{"compound": "Ca2Tl2N", "space_group": "P-3m1", "system": "spin-orbit: if heavy", "method": "the bands' velocities (r2SCAN, with PBEsol's spin-orbit correction)", "unscreened free-carrier plasma energy (r2SCAN meta-GGA, any SOC correction included) [eV]": 2.34}
{"compound": "Y2InSn3", "space_group": "Amm2", "system": "spin-orbit: if heavy", "method": "the bands' velocities (r2SCAN, with PBEsol's spin-orbit correction)", "unscreened free-carrier plasma energy (r2SCAN meta-GGA, any SOC correction included) [eV]": 4.59}
{"compound": "HfTaB2N", "space_group": "R3m", "system": "spin-orbit: if heavy", "method": "the bands' velocities (r2SCAN, with PBEsol's spin-orbit correction)", "unscreened free-carrier plasma energy (r2SCAN meta-GGA, any SOC correction included) [eV]": 4.77}